* SnAl2Au2 in P63/mmc, #194, (10-10) slab, terminated by a half-occupied layer of Sn, with AuAl beneath: r2SCAN surface energy 0.93 J/m2